compound, symmetry, case, theory, separation between the conduction band edge and the lowest unoccupied d level in G₀W₀ starting from HSE06 [eV]
monoclinic Na₄NbO₅, C2/c, start: HSE06, spin-polarised G₀W₀@HSE06, 3.68